DFT results

Formula, Space group, Method, Absorption of a small sphere in water (400 to 700 nm) [μm²/μm³], Absorption of a small sphere in water (700 to 1350 nm) [μm²/μm³]
Sc3MgGa12, P4/mmm, DFT (r2SCAN), 8.6, 2.8
intermetallic LaAgIn₆, P4/mmm, DFT (r2SCAN), 10, 4.1